r²SCAN and r²SCAN+rVV10 gives ordered Hg0.5Zn0.5Te in Pmc2_1, no. 26 a low-frequency dielectric constant of 14.5. r2SCAN predicts that K4H3F in I4/mmm, no. 139 has a low-frequency dielectric constant of 6.9. r2SCAN gives bixbyite In2O3 (-1.2% equibiaxial strain in (001)) a low-frequency dielectric constant of 10.3. r2SCAN gives ZnCaSrP2 in Cmc2_1, no. 36 a low-frequency dielectric constant of 15.6. r2SCAN gives NaAgIn2O4 in P63/mmc a low-frequency dielectric constant of 9.2. r2SCAN gives Rb2B12H12 in Fm-3, no. 202 a low-frequency dielectric constant of 3.9. r2SCAN predicts that Sm3AlS6 in Cmc21 has a low-frequency dielectric constant of 12.5. PBEsol predicts that ZnSiN2 in R-3m, no. 166 has a low-frequency dielectric constant of 42.8. r2SCAN gives ZnAsF7 in Imma, no. 74 a low-frequency dielectric constant of 5.8. r2SCAN gives BeCu2SiSe4 in I-42m, no. 121 a low-frequency dielectric constant of 9.8. r2SCAN gives monoclinic ZrF4 a low-frequency dielectric constant of 12.6. r2SCAN gives ZnSrO2 in Pna2_1, no. 33 a low-frequency dielectric constant of 9.1. PBEsol predicts that Na3HF2 in Immm, no. 71 (+1.6% [001] uniaxial strain, lateral dimensions fixed) has a low-frequency dielectric constant of 6.7. r2SCAN gives SnF3 in Fm-3m, no. 225 (remark: has imaginary modes) a low-frequency dielectric constant of 8.9. PBEsol predicts that NaBa2AgBr6 in R3 has a low-frequency dielectric constant of 7.6. PBEsol predicts that SrClBr in R-3m (-0.5% biaxial strain in the (11-20) plane) has a low-frequency dielectric constant of 8.1.